DFT results

Crystal, Symmetry, Case, Functional, Remark, Result, measured
La3MgIr, P-1, -, DFT (r2SCAN), -, formation energy -0.43 eV per atom, -
amorphous In2O3, -, "Ag on In's site, mean over sites", hybrid DFT (HSE06), this method failed its lab check; a learned potential made the glass, effective correlation energy U (charge -1) 0.75 eV, -
Pd12Pt3Ag, P4/mmm, -, DFT (r2SCAN), -, "sizes of spin moments (with spin-orbit coupling, Pd) 0.27 μB; sizes of spin moments (with spin-orbit coupling, Pt) 0.30 μB; net spin moment (with spin-orbit coupling) 3.97 μB per formula unit", -
Sc3HfSi8, Pmm2, -, "Eliashberg theory (on r2SCAN's linear response, with PBEsol's spin-orbit correction)", -, "Sommerfeld coefficient γ in r2SCAN, with any correction for spin-orbit coupling 10.99 mJ/(mol K²); superconducting temperature by anisotropic Eliashberg theory in r2SCAN, with any correction for spin-orbit coupling 0.1 K; electron-phonon coupling λ 0.35; superconducting temperature by isotropic Eliashberg theory 0.1 K; London penetration depth without defects in r2SCAN, with any correction for spin-orbit coupling 50 nm; coherence length without defects in r2SCAN, with any correction for spin-orbit coupling 5403 nm", -
Cd(0001) on Ta-ended Ta2AlC(0001) (211 MAX structure), -, -, r2SCAN+rVV10, -, work of separation 3.16 J/m²; work of adhesion (at most twice the metal's surface energy) 0.92 J/m²; contact angle 0 degrees; spacing 2.44 Å, -
La2PdGa3Al4, P-4m2, -, DFT (r2SCAN), -, interband ε2 (3 eV) 17; interband ε2 (5 eV) 7.5, -
Cd2Sn2AsP3, C2, at 300 K, r2SCAN+rVV10, -, frequency below which heat is carried in 100 nm grains (50%) 50 cm-1; frequency below which heat is carried in 100 nm grains (90%) 115 cm-1, -
TiRu2Ge, Fm-3m, +1.8% shear strain between [110] and [001], DFT (r2SCAN), -, density of states within about 0.2 eV of the Fermi level 0.025 states/eV per atom; energy relative to the unstrained cell 1.733 meV/atom; shear stress 2.246 GPa, -
YHfRu2, P4/mmm, -, DFT (r2SCAN), -, interband ε2 (0.5 eV) 24; interband ε2 (0.75 eV) 10; interband ε2 (1 eV) 7.9; interband ε2 (1.25 eV) 10; interband ε2 (1.5 eV) 22; interband ε2 (2 eV) 18, -
Zr2FeIn, P4/mmm, "(110)-oriented surface, 11.1 Å thick film", DFT (LDA), -, magnetic moment 0.00 μB per atom, -
Rb4Ce3ScSe8, R-3m, -, r2SCAN+rVV10, -, site moments (Ce) 1.01 μB, -
La3Pd4P4, Immm, -, DFT (r2SCAN), -, states at the Fermi level per eV per atom of its element (La 5d) 0.42; states at the Fermi level per eV per atom of its element (La 4f) 0.059; states at the Fermi level per eV per atom of its element (Pd 4d) 0.25; states at the Fermi level per eV per atom of its element (P 3p) 0.24, -
BaMg5Bi4, P-3m1, -, hybrid DFT (HSE06), without spin-orbit coupling, calculated band gap 0.59 eV, -
TaMoCo6, I4mm, -, EAM (force field), -, bulk modulus 186 GPa, -
Sc8P3Te3S, R-3m, -, DFT (r2SCAN), -, volume 22.4 Å³ per atom, -
CdAu2GeS4, Pna21, -, G0W0@r2SCAN (with r2SCAN's spin-orbit coupling added), -, calculated least direct gap by G0W0 with spin-orbit coupling 3.15 eV; calculated excess of the least direct gap over the band gap by G0W0 with spin-orbit coupling 0.10 eV, -
CoPd5, P-62m, "(10-10) biaxial strain, ε = +0.75%", DFT (PBEsol), -, lattice constant c 4.461 Å; density 11.53 g/cm³; mean distance to the nearest neighbour 2.668 Å; shortest distance from Co to its first shell of neighbours 2.685 Å; longest distance from Co to its first shell of neighbours 2.725 Å; strain normal to the (10-10) plane -0.719 %, -
YAgTe2, P-421m, p-type conduction, r2SCAN + spin-orbit coupling, "The undoped crystal's own electrons and holes change the coefficient by 10 μV/K or more up to 10¹⁸ per cm³ at 900 K, and the second set's often at heavier doping and lower temperature too. Those values hang on the gap, and on giving electrons and holes the same relaxation time. r2SCAN usually makes a gap too narrow. HSE06 gives these bands a gap of 1.38 eV", Seebeck coefficient at 300 K (doping 1e+18 per cm³) 433 μV/K; Seebeck coefficient at 300 K (doping 1e+19 per cm³) 248 μV/K; Seebeck coefficient at 300 K (doping 1e+20 per cm³) 104 μV/K; Seebeck coefficient at 300 K (doping 1e+21 per cm³) 37 μV/K, -
Ce5PrN6, C2/m, -, DFT (r2SCAN), -, resistivity times mean free path along worst axis 23.3 ×10⁻¹⁶ Ω m²; spin polarisation of current -61 %, -
MnNiSb4, P2/m, -, DFT (r2SCAN), "metallic, and in good metals electrons carry most of the heat", bulk over shear modulus 1.87; longitudinal sound speed 3.93 km/s; transverse sound speed 2.20 km/s; mean sound speed 2.44 km/s; Debye temperature 257 K; minimum lattice thermal conductivity 0.58 W/(m K), -
LiMnO2, Pmmn, -, hybrid DFT (HSE06), -, calculated least direct gap 3.57 eV; density 4.25 g/cm³; energy above competing phases -46 meV/atom, density = 4.2 g/cm³ (orthorhombic)
CsRbCuAs, Pmn21, start: r²SCAN, GW (G0W0@r2SCAN), -, calculated band gap 1.14 eV, -
K2FeSe2, Ibam, -, HISS, doubtful: it relaxed to a cell whose proportions differ from the given one's by over 8%, volume 30.4 Å³ per atom, -
CuNi2TeO6, P1, -, r2SCAN+U, -, site moments (Cu) 0.68 μB, -